Simulation summary

| formula | space group | method | result |
|---|---|---|---|
| Pb4GeS2Se3 | R-3m | AM05+U | conventional cell volume (hexagonal axes) 780.1 Å³; number of formula units Z 3 |
| GeNi<sub>4</sub>Si<sub>3</sub> | R3, No. 146 | PET-OMat-S (machine-learned potential) | conventional cell volume (hexagonal axes) 284.9 Å³; number of formula units Z 3 |
| CdHg<sub>2</sub>Te<sub>4</sub>Zn | I-42m, No. 121 | Stillinger-Weber (force field) | conventional cell volume 517.8 Å³; number of formula units Z 2 |
| PSSe<sub>2</sub>Y<sub>4</sub> | P2/m, No. 10 | WC | conventional cell volume 177.8 Å³; number of formula units Z 1 |
| V<sub>8</sub>W | I4/mmm, No. 139 | r2SCAN | conventional cell volume (Z = 2) 246.2 Å³; volume per atom 13.68 Å³ |
| CaSn<sub>2</sub>Te<sub>3</sub> | P-3m1, No. 164 | PBEsol | conventional cell volume 189.2 Å³; number of formula units Z 1 |
| B<sub>6</sub>Fe<sub>20</sub>Nb<sub>3</sub> | Fm-3m, No. 225 | PBE | conventional cell volume (116 atoms) 1225 Å³ |
| In2AlAs3 | P-3m1 | r2SCAN | conventional cell volume 127.9 Å³; number of formula units Z 1; volume per atom 21.32 Å³ |
| RbK2TeF | P4/mmm | WC | conventional cell volume 150.3 Å³; number of formula units Z 1; volume per atom 30.06 Å³ |
| PbAl2Te4 | I-4 | r²SCAN+rVV10 | conventional cell volume (14 atoms) 469.3 Å³ |
| Ca<sub>5</sub>Sc<sub>3</sub> | Cmmm, No. 65 | PBEsol | conventional cell volume (Z = 2) 515.5 Å³ |
| O<sub>6</sub>Se<sub>2</sub>Sn | P2<sub>1</sub>/c, No. 14 | PBEsol | conventional cell volume (Z = 2) 271.5 Å³ |
| BrI<sub>2</sub>Rb<sub>3</sub> | P-3m1, No. 164 | WC | conventional cell volume 276.9 Å³; number of atoms in the cell 6 |
| HfO<sub>2</sub>S<sub>6</sub>TiZr<sub>2</sub> | C2, No. 5 | SevenNet-l3i5 (machine-learned potential) | conventional cell volume (24 atoms) 542.8 Å³ |
| Cd<sub>2</sub>PbSTe<sub>3</sub>Zn | Amm2, No. 38 | LDA | conventional cell volume (16 atoms) 450.1 Å³ |
| AlGaN<sub>2</sub>V<sub>12</sub> | R-3, No. 148 | SevenNet-0 (machine-learned potential) | conventional cell volume (hexagonal axes, 48 atoms) 616.6 Å³; volume per atom 12.85 Å³ |